First-principles data

cubic Nb6Ni8Be15 (No. 225) by DFT (r2SCAN) → volume of the unit cell (116 atoms) 1211 Å³
Sn2SbSe4 (Fdd2) by DFT-PBEsol → volume of the unit cell (56 atoms) 1557 Å³